According to r2SCAN+rVV10 with HSE06 band edges, trigonal Nd2O2S(0001) deposited on rhombohedral Al2O3(0001) (remark: 4f levels left out) has a barrier height for holes going from the film to the substrate of 1.49 eV and a barrier height for electrons going from the substrate to the film of -2.81 eV.
According to r2SCAN+rVV10 with HSE06 band edges, hexagonal BN(0001) deposited on cubic BeSe(110) has a barrier height for holes going from the film to the substrate of 0.0975 eV and a barrier height for electrons going from the substrate to the film of 2.28 eV.
According to r2SCAN+rVV10 with HSE06 band edges, orthorhombic Ca3GeO(110) deposited on CaFe2O4-type SrY2O4(100) has a barrier height for holes going from the film to the substrate of 4.35 eV and a barrier height for electrons going from the substrate to the film of -0.343 eV.
At the r2SCAN+rVV10 with HSE06 band edges level, P-6m2 GaSe(0001) on R-3m Ba3V2O8(0001) shows a barrier height for holes going from the film to the substrate of 0.327 eV and a barrier height for electrons going from the substrate to the film of -3.23 eV.
At the r2SCAN+rVV10 with HSE06 band edges level, cubic MgS(100) deposited on orthorhombic Ca3GeO(121) shows a barrier height for holes going from the film to the substrate of -3.62 eV and a barrier height for electrons going from the substrate to the film of -0.40 eV.
At the r2SCAN+rVV10 with HSE06 band edges level, orthorhombic Ba3P4(110) deposited on B1 MgO(100) shows a barrier height for holes going from the film to the substrate of 3.01 eV and a barrier height for electrons going from the substrate to the film of -2.62 eV.
According to r2SCAN+rVV10 with dielectric-dependent hybrid r2SCAN band edges, tetragonal CuGaTe2(103) deposited on tetragonal AgGaSe2(103) (remark: not checked against measurements) has a barrier height for holes going from the film to the substrate of 0.96 eV and a barrier height for electrons going from the substrate to the film of 0.49 eV.
According to r2SCAN+rVV10 with HSE06 band edges, half-Heusler NdPdBi(100) deposited on tetragonal BAsO4(100) (remark: 4f levels left out) has a barrier height for holes going from the film to the substrate of 5.91 eV and a barrier height for electrons going from the substrate to the film of -0.618 eV.
According to r2SCAN+rVV10 with HSE06 band edges, cubic SrO(100) deposited on C-type Lu2O3(100) has a barrier height for holes going from the film to the substrate of 0.894 eV and a barrier height for electrons going from the substrate to the film of -0.0473 eV.
According to r2SCAN+rVV10 with dielectric-dependent hybrid r2SCAN band edges, tetragonal AlGaAs2(100) [zincblende (110)] deposited on tetragonal ZnSiAs2(110) (remark: not checked against measurements) has a barrier height for holes going from the film to the substrate of -0.15 eV and a barrier height for electrons going from the substrate to the film of -0.06 eV.
According to r2SCAN+rVV10, F-43m GaP(110) on F-43m SiGe(110) (remark: not checked against measurements) has a barrier height for holes going from the film to the substrate of -0.77 eV and a barrier height for electrons going from the substrate to the film of 0.32 eV.
According to r2SCAN+rVV10 with HSE06 band edges, monoclinic AlGa3N4(010) [wurtzite (11-20)] deposited on tetragonal CuAlSe2(103) has a barrier height for holes going from the film to the substrate of -1.48 eV and a barrier height for electrons going from the substrate to the film of -0.0583 eV.
According to r2SCAN+rVV10 with HSE06 band edges, orthorhombic CdP2(100) deposited on cubic SrTiO3(110) has a barrier height for holes going from the film to the substrate of 2.47 eV and a barrier height for electrons going from the substrate to the film of 1.25 eV.
According to r2SCAN+rVV10 with HSE06 band edges, orthorhombic Cs2P3(111) deposited on cubic AlSb(110) has a barrier height for holes going from the film to the substrate of -0.136 eV and a barrier height for electrons going from the substrate to the film of -0.301 eV.
At the r2SCAN+rVV10 with HSE06 band edges level, cubic BaTe(100) deposited on hexagonal CdS(11-20) shows a barrier height for holes going from the film to the substrate of 0.403 eV and a barrier height for electrons going from the substrate to the film of 0.256 eV.
According to r2SCAN+rVV10 with HSE06 band edges, Pm-3m Mg3NF3(100) on F-43m InP(100) has a barrier height for holes going from the film to the substrate of -1.94 eV and a barrier height for electrons going from the substrate to the film of 2.16 eV.
At the r2SCAN+rVV10 with dielectric-dependent hybrid r2SCAN band edges level, cubic CdTe(110) deposited on tetragonal HgCdTe2(112) [zincblende (110)], coincidence cell 3 (remark: not checked against measurements) shows a barrier height for holes going from the film to the substrate of -0.33 eV and a barrier height for electrons going from the substrate to the film of 0.79 eV.
At the r2SCAN+rVV10 with HSE06 band edges level, cubic BP(111)B deposited on hexagonal BN(0001) shows a barrier height for holes going from the film to the substrate of 1.02 eV and a barrier height for electrons going from the substrate to the film of -2.55 eV.
At the r2SCAN+rVV10 with HSE06 band edges level, P42/mnm MnF2(100) on Fd-3m Ge(110) shows a barrier height for holes going from the film to the substrate of -3.05 eV and a barrier height for electrons going from the substrate to the film of 1.10 eV.
At the r2SCAN+rVV10 with HSE06 band edges level, rhombohedral KPrS2(10-14) deposited on tetragonal Bi2OS2(001) (remark: 4f levels left out) shows a barrier height for holes going from the film to the substrate of -0.162 eV and a barrier height for electrons going from the substrate to the film of 1.97 eV.
According to r2SCAN+rVV10 with HSE06 band edges, I-4 BPO4(100) on Fm-3m PbSe(100) has a barrier height for holes going from the film to the substrate of -7.32 eV.
At the r2SCAN+rVV10 with HSE06 band edges level, rhombohedral AgScO2(0001) deposited on hexagonal WSe2(0001) shows a barrier height for holes going from the film to the substrate of 0.326 eV and a barrier height for electrons going from the substrate to the film of 2.43 eV.
At the r2SCAN+rVV10 with HSE06 band edges level, tetragonal AlInAs2(001) [zincblende (100)] deposited on rhombohedral GeTe(11-20) shows a barrier height for holes going from the film to the substrate of -0.84 eV.
According to r2SCAN+rVV10 with HSE06 band edges, monoclinic Cu2GeSe3(010) deposited on tetragonal Si3Ge(112) [diamond structure (110)] has a barrier height for holes going from the film to the substrate of 0.0667 eV and a barrier height for electrons going from the substrate to the film of -0.275 eV.